Computed values

Within r2SCAN+SOC, electrons in Sr2MgBi2 in Cmc2_1 (remark: The undoped crystal's own electrons and holes change the coefficient by 10 μV/K or more up to 10¹⁸ per cm³ at 600 K and up to 10¹⁹ at 900 K, and the second set's often at heavier doping and lower temperature too. Those values hang on the gap, and on giving electrons and holes the same relaxation time. r2SCAN usually makes a gap too narrow. HSE06 gives these bands a gap of 0.47 eV) is found to have a Seebeck coefficient at 600 K (doping 1e+18 per cm³) of -466 μV/K, a Seebeck coefficient at 600 K (doping 1e+19 per cm³) of -285 μV/K, a Seebeck coefficient at 600 K (doping 1e+20 per cm³) of -114 μV/K and a Seebeck coefficient at 600 K (doping 1e+21 per cm³) of -51 μV/K.
Within r2SCAN+SOC, electrons in Si2BAs in I-42d (remark: The undoped crystal's own electrons and holes change the coefficient by 10 μV/K or more up to 10¹⁸ per cm³ at 300 K, up to 10¹⁹ at 600 K and up to 10²⁰ at 900 K, and the second set's often at heavier doping and lower temperature too. Those values hang on the gap, and on giving electrons and holes the same relaxation time. r2SCAN usually makes a gap too narrow. HSE06 gives these bands a gap of 0.58 eV) is found to have a Seebeck coefficient at 600 K (doping 1e+18 per cm³) of -64 μV/K, a Seebeck coefficient at 600 K (doping 1e+19 per cm³) of -242 μV/K, a Seebeck coefficient at 600 K (doping 1e+20 per cm³) of -166 μV/K and a Seebeck coefficient at 600 K (doping 1e+21 per cm³) of -43 μV/K.
Holes in Rb2KRhF6 in Fm-3m was studied in r2SCAN+SOC (remark: The holes are so heavy that they may hop rather than move in bands, which the calculation assumes), where its Seebeck coefficient at 600 K (doping 1e+18 per cm³) equals 834 μV/K, its Seebeck coefficient at 600 K (doping 1e+19 per cm³) equals 636 μV/K, its Seebeck coefficient at 600 K (doping 1e+20 per cm³) equals 437 μV/K and its Seebeck coefficient at 600 K (doping 1e+21 per cm³) equals 235 μV/K.
Holes in Sr2AgO2F in R-3m was studied in HSE06+SOC, where its Seebeck coefficient at 600 K (doping 1e+18 per cm³) equals 807 μV/K, its Seebeck coefficient at 600 K (doping 1e+19 per cm³) equals 608 μV/K, its Seebeck coefficient at 600 K (doping 1e+20 per cm³) equals 410 μV/K and its Seebeck coefficient at 600 K (doping 1e+21 per cm³) equals 207 μV/K.
Within r2SCAN+SOC, holes in SrGeF6 in R-3 (remark: The holes are so heavy that they may hop rather than move in bands, which the calculation assumes) is found to have a Seebeck coefficient at 600 K (doping 1e+18 per cm³) of 901 μV/K, a Seebeck coefficient at 600 K (doping 1e+19 per cm³) of 703 μV/K, a Seebeck coefficient at 600 K (doping 1e+20 per cm³) of 504 μV/K and a Seebeck coefficient at 600 K (doping 1e+21 per cm³) of 306 μV/K.
Within HSE06+SOC, holes in Ba3LaIrO6 in R-3c (remark: The holes are so heavy that they may hop rather than move in bands, which the calculation assumes) is found to have a Seebeck coefficient at 600 K (doping 1e+18 per cm³) of 776 μV/K, a Seebeck coefficient at 600 K (doping 1e+19 per cm³) of 578 μV/K, a Seebeck coefficient at 600 K (doping 1e+20 per cm³) of 378 μV/K and a Seebeck coefficient at 600 K (doping 1e+21 per cm³) of 174 μV/K.
Electrons in SrPdF6 in R-3 was studied in r2SCAN+SOC (remark: The electrons are so heavy that they may hop rather than move in bands, which the calculation assumes), where its Seebeck coefficient at 600 K (doping 1e+18 per cm³) equals -842 μV/K, its Seebeck coefficient at 600 K (doping 1e+19 per cm³) equals -643 μV/K, its Seebeck coefficient at 600 K (doping 1e+20 per cm³) equals -445 μV/K and its Seebeck coefficient at 600 K (doping 1e+21 per cm³) equals -246 μV/K.
Electrons in PbZrO3 in Pba2 was studied in r2SCAN+SOC, where its Seebeck coefficient at 600 K (doping 1e+18 per cm³) equals -571 μV/K, its Seebeck coefficient at 600 K (doping 1e+19 per cm³) equals -374 μV/K, its Seebeck coefficient at 600 K (doping 1e+20 per cm³) equals -188 μV/K and its Seebeck coefficient at 600 K (doping 1e+21 per cm³) equals -53 μV/K.